First-principles data

## YSc₅In₃ [P6₃/mcm, no. 193]
DFT (r2SCAN) results
C11: 127 GPa
C12: 58.8 GPa
C13: 28.4 GPa
C33: 122 GPa
C44: 44.4 GPa